DFT results

With r²SCAN+rVV10 shifted to the HSE06 gap, we obtain for TlSnCl₃ in Cmcm an index of refraction along a at a wavelength of 589 nm of 2.33, a refractive index n along [010] at λ = 589 nm of 2.26 and a refractive index for 589 nm light polarised parallel to the c-axis of 2.38.
Calculations on Hg₃Zn₂S₅ in R3m (+2% (112̄0) biaxial strain, out-of-plane dimension fixed) with GGA-PBEsol yield an E(ε) − E(0) of 8.010 meV atom⁻¹ and a mean in-plane stress σ_∥ (positive = tensile) of 2.815 GPa.
Calculations on a (110)-oriented surface of L12 Ni₃Pd (outermost layer NiPd, subsurface 2 Ni and, on the other side, outermost layer 2 Ni, subsurface NiPd) with r²SCAN yield an averaged surface energy E_surf of 2.14 J/m^2 and a tensile surface stress averaged over both faces and all in-plane directions of 1.5 N/m.
Calculations on Ni replacing Cu (NiCu) in LaBiCu₂O₂Se₂ in P4mm with r²SCAN with HSE06 band edges yield a spectral width of the emission at T = 300 K (h⁺ capture, initial q = 0) of 0.28 eV.
Calculations on Na₂TiTeO₆ in Fm3̄m with GGA-PBEsol yield a minimum optical phonon frequency ω_min at the Γ point (imaginary modes negative) of -146.2 1/cm, an average electronic part of the relative permittivity of 5.011, a lowest photon energy hν with α ≥ 10 μm⁻¹ of 3.064 eV, a reflectance R at λ = 589 nm of 17.98 %, a n(589 nm) of 2.472 and an imaginary refractive index (589 nm) of 0.001.
With r²SCAN+rVV10, we obtain for LuICl₂ in C2/m an electric field gradient V_zz at Lu of -4.40 ×10²¹ V/m², an EFG asymmetry parameter η at the Lu site of 0.17, a magnitude of e²qQ/h at the Lu site of 371 MHz, a highest-frequency Lu NQR line of 79.3 MHz, an electric field gradient V_zz at I of -16.8 ×10²¹ V/m² and an EFG asymmetry parameter η at the I site of 0.14.
With r²SCAN, we obtain for Y₂ScIn in P2₁/m a shear modulus of 31 GPa and a Young's modulus (Y) of 77 GPa.
Calculations on K3Sm2ErO6 in C2/m with r²SCAN yield an average electron effective mass of 0.70 m_0.
Calculations on ScVO4 in P21/c with r²SCAN shifted to the HSE06 gap yield a long-wavelength index of refraction of 2.67, a high-frequency relative permittivity of 7.12, a n(589 nm) of 3.00, a Δn (long-wavelength limit) of 0.233, a Δn(589 nm) of 0.377 and a direct absorption onset at α = 1 μm⁻¹ of 2.36 eV.
Calculations on Na₂Cu₂ZrTe₄ in C2/m with GGA-PBEsol yield a heat of formation of -0.63 eV atom⁻¹.
With r²SCAN+rVV10 with HSE06 band edges, we obtain for a vacancy on the Cs sublattice (VCs) in CsSbPo₂ in P2₁/c (growth conditions giving the lowest defect formation energy) a defect formation energy at mid-gap of 1.02 eV.
Calculations on TaCl₅ in C2/m with r²SCAN+D3 yield a lattice parameter a of 18.381 angstrom, a lattice parameter b of 17.816 angstrom, a lattice parameter c of 5.852 angstrom and a lattice angle β of 90.56 deg.
Calculations on Sc2MgZn3 in P-3m1 with r²SCAN yield a Sc 3d contribution to N(E_F) in states per eV per Sc atom of 1.09 and a Zn 3d contribution to N(E_F) in states per eV per Zn atom of 0.013.
With HSE, we obtain for WBO3 in R-3c a maximum local magnetic moment of 1.51 μB, a net magnetization of 0.00 T and a ferromagnetic stabilization energy relative to the lowest competing magnetic order of -39 meV per magnetic atom.
With r²SCAN, we obtain for Al2PSb in I-42d (-0.8% uniaxial strain along [100]) a calculated bandgap energy of 1.50 eV.
With r²SCAN, we obtain for a (101̄1)-oriented surface of Y₃VCo₈ in R3m a γ_surf of 1.64 J/m^2.
Calculations on post-aragonite CaCO₃ with DD-r²SCANH yield a difference between the lowest direct and fundamental band gaps (E_dir − E_g) in DD-r2SCANH of 0.13 eV.
With r²SCAN+rVV10, we obtain for VSe2 in R-3m an ε′(633 nm) of 0.09 and an imaginary part of the relative permittivity at 633 nm of 12.
With r²SCAN with HSE06 band edges, we obtain for Tm on Ga's site in chalcopyrite GaAlAs2 in I-42d (in the growth that favours it most) a defect formation energy of the 0 charge state for E_F at the valence band edge of 1.96 eV.
Calculations on Pr₂AuP₂O in C2/m with r²SCAN yield an average atomic basin volume of praseodymium from Bader analysis of 19.0 Å³, an average atomic basin volume of gold from Bader analysis of 24.3 Å³, an average atomic basin volume of phosphorus from Bader analysis of 23.8 Å³ and an average atomic basin volume of oxygen from Bader analysis of 14.0 Å³.
With HSE, we obtain for Pr₄Si₂O₇Se₃ in I4₁/amd (remark: 4f levels left out) a calculated bandgap energy of 3.26 eV.
With r²SCAN, we obtain for Cu₁₄AuSn in Amm2 a n(Cu 3d) per atom summed over filled states of 9.8, a barycentre of the filled part of the Cu 3d band referenced to the Fermi energy of -2.97 eV, a n(Au 5d) per atom summed over filled states of 9.7, a barycentre of the filled part of the Au 5d band referenced to the Fermi energy of -5.74 eV, a n(Sn 5s) per atom summed over filled states of 1.5 and a barycentre of the filled part of the Sn 5s band referenced to the Fermi energy of -8.60 eV.
Calculations on CaCuRuSi₂ in I4̄m2 with r²SCAN-L yield an atomic volume of 16.4 Å^3/atom.
Calculations on Ba₃Cu₂O₄F₂ in I4/mmm with r²SCAN yield a m_e* in the ab plane of 0.58 m_0.
Calculations on amorphous Nb-doped TiO₂ (12 cation % Nb) with r²SCAN+rVV10 (remark: a learned potential made the glass; this method failed its lab check; its conductivities tend to be low) yield a thermal conductivity at 300 K from Allen-Feldman theory of 1.14 W/(m·K) and a thermal diffusivity at 300 K of 0.441 mm²/s.
Calculations on a (110) film of NbPdZn2 (about 8 Å thick (on the ordered crystal's own axes), with Ta for the outermost Nb) with BLYP yield an electron work function of 3.60 eV.
With r²SCAN, we obtain for barite-type BaSeO₄ an E_hull of 0.0 meV atom⁻¹, a cohesive energy of 4.53 eV atom⁻¹ and a crystallographic density D_x of 4.90 g/cm³.
Calculations on Sr₂AuGa in R3m with HSE yield a DOS within ~0.2 eV of E_F of 0.530 states/eV per atom and an average Fermi velocity of 5.219 10⁵ m/s.
With HSE, we obtain for Co₅Ir in C2/m (remark: doubtful) a heat of formation of -0.20 eV atom⁻¹.
Calculations on Nb₃WO₆ in R3 with DFT-LDA (remark: doubtful: it includes the strain energy of another functional's geometry) yield a heat of formation of -2.40 eV atom⁻¹.
Calculations on ZrTa₄Ru₅ in P4/mmm with r²SCAN yield an abs. cross section per particle volume (small sphere in water, 400–700 nm) of 8.4 μm²/μm³ and an abs. cross section per particle volume (small sphere in water, 700–1350 nm) of 5.7 μm²/μm³.
With r²SCAN + SOC, we obtain for electron transport in Mg₂AsN₃ in Cmc2₁ a thermopower S with 1e+18 carriers/cm³ at 900 K of -481 μV K⁻¹, a thermopower S with 1e+19 carriers/cm³ at 900 K of -286 μV K⁻¹ and a thermopower S with 1e+20 carriers/cm³ at 900 K of -117 μV K⁻¹.